Simulation summary

According to r²SCAN+rVV10, Pa2 Sb3 Te1 (space group P4mm) (remark: the magnetic order is undecided) has a net magnetic moment of 1.93 μB/formula unit.